First-principles data

DFT-PBEsol run on VPtAl (F-43m) finished: magnetic moment = 0.00 μB per formula unit
DFT (LDA) run on CrGa2S4 (P-3m1) (remark: another spin order may be lower) finished: net magnetic moment = 3.25 μB per formula unit
r²SCAN+rVV10 run on ZrMo3Te6I2 (P6_3/mmc) finished: magnetic moment = 0.00 μB/formula unit
DFT-r2SCAN run on Nb4AlC2 (P6_3/mmc) finished: total spin moment = 0.00 μB per formula unit
HSEsol run on In27BiAs26 (F-43m) finished: total magnetic moment per formula unit = 0.00 μ_B
DFT-PBEsol run on GdRu3 (Pm-3m) (remark: another spin order may be lower) finished: magnetic moment = 6.03 μB per formula unit
r²SCAN+U run on CrSbO4 (P-42_1m) finished: magnetic moment = 0.00 μB/formula unit
DFT-r2SCAN run on V3IrB4 (Pmmm) finished: magnetic moment = 0.00 μB/formula unit
PBE0 run on spinel ZnCr2S4 finished: net moment = 6.00 μB/formula unit
PBEsol+SOC run on CrMo2Pd6Zn3 (Cmmm) (remark: not the ground state) finished: magnetic moment per formula unit = 3.39 μB
DFT-r2SCAN run on Cr23C6-type Fe23B6 (Fm-3m) finished: magnetic moment = 57.20 μB per formula unit
TPSS run on Fe6ZnSn (P2/m) (remark: another spin order may be lower) finished: net magnetic moment = 15.01 μB per formula unit
DFT-HSE06 run on CrSb3S8 (R-3m) finished: magnetic moment = 2.69 μB/formula unit
DFT-r2SCAN run on Ba3Ga4O9 (P-1) finished: total spin moment = 0.00 μB per formula unit
DFT-r2SCAN run on double perovskite La2MnCrO6 finished: net magnetic moment = 0.00 μB per formula unit
DFT-r2SCAN run on LiCo2GaO4 (I-42m) finished: net magnetic moment = 0.00 μB per formula unit